Q: What does r²SCAN, of the electrons alone, at long wavelengths give for BiLiS2 (Pnma)?
A: The optical birefringence is 0.565 and the index of refraction is 2.589.

Task: estimate the DFT (r2SCAN) result for Ga2MnRh4Zn (P4/mmm).
Answer: electric field gradient (EFG) Vzz at manganese nuclei 0.15 ×10²¹ V/m², EFG asymmetry (Mn) 0.14, abs(CQ) for Mn 1.23 MHz, highest Mn NQR frequency 0.367 MHz, electric field gradient (EFG) Vzz at rhodium nuclei 0.75 ×10²¹ V/m² and EFG asymmetry (Rh) 0.82

Q: What does PET-MAD-S 1.6 (machine-learned potential) give for C4MoW3 (Cmm2)?
A: The atomic volume is 10.5 Å^3/atom.

Task: estimate the r²SCAN+rVV10 result for La4Ni3Sb8 (P-4m2).
Answer: spectral reflectance R(λ) at 450 nm 39 %, spectral reflectance R(λ) at 550 nm 44 %, spectral reflectance R(λ) at 633 nm 45 % and spectral reflectance R(λ) at 650 nm 48 %

Task: estimate the r²SCAN+rVV10 result for Sn2SSe3 (P3m1) (on the lattice of W2SSe3).
Answer: near-Fermi-level density of states (DOS, window half-width ≈ 0.2 eV) 0.504 states/eV per atom

Task: estimate the PBEsol+DMFT at 600 K with a fixed double counting result for Magnéli phase O11V6 (double counting: fixed, bands: pbesol, kelvin: 600).
Answer: magnetic-ion contribution to the states at the poorer edge of the DMFT gap (0 if there is no gap or a wide band sets it) 0.00 %

Task: estimate the r²SCAN+U result for a disordered solid solution of Y2Mo0.25Ti1.75O7 (Fd-3m).
Answer: ⟨dNN(Mo–O)⟩ 2.03 Å and ⟨dNN(Ti–O)⟩ 1.96 Å

Q: What does hybrid DFT (HSE06) give for the point defect V_O in BClO7Tm4 (P21/c) (Wyck. 4e, frac. coords [0.08, 0.62, 0.59]) (remark: further charges may be stable; 4f levels left out)?
A: The (-2/-1) charge transition level above the VBM is 6.09 eV and the (-2/-1) charge transition level below the CBM is 0.45 eV.

Q: What does r²SCAN+rVV10 give for Ag2S4TiTl2 (P42/mcm)?
A: The formation energy from the elements is -0.72 eV/atom.

Task: estimate the r²SCAN with HSE06 band edges result for the point defect O_i in Cd2H2O6S (C2/c) (optimal growth conditions for forming the defect).
Answer: formation energy for EF in the middle of the band gap 2.74 eV

Q: What does r²SCAN+rVV10 shifted to the HSE06 gap give for O6SrTe2Tl2 (C2/m)?
A: The computed absorption onset relative to the band gap is 0.54 eV, the direct-transition absorption onset at α = 10 × 10⁴ cm⁻¹ is 4.01 eV, the direct absorption coefficient at 589 nm is 0.00 per μm and the limiting efficiency of a 0.5-micrometre-thick solar cell based on the direct absorption spectrum is 4.0 %.

Task: estimate the DFT (r2SCAN) result for Ir2Si2Y3 (Pbcm).
Answer: total spin magnetic moment with spin-orbit coupling 0.48 μB per formula unit

Task: estimate the rMGGAC result for INiO3Sr2 (P4/nmm).
Answer: near-Fermi-level density of states (DOS, window half-width ≈ 0.4 eV) 0.416 states/eV per atom, spin polarization near the Fermi level 39.66 % and maximum spin magnetic moment on a single atom 1.123 μB

Task: estimate the DFT (r2SCAN) result for BaCo5P3 (Cmcm) (remark: the magnetic order is undecided).
Answer: maximum local magnetic moment 1.07 μB, magnetisation μ0M 0.28 T, Fermi-level spin polarization magnitude 30 % and min(E_non-FM) − EFM 2 meV per magnetic atom

Task: estimate the r²SCAN+rVV10 result for Ga2SSeTe (Cc).
Answer: computed minimum vertical gap between the valence and conduction bands 0.99 eV and computed band gap with SOC 0.91 eV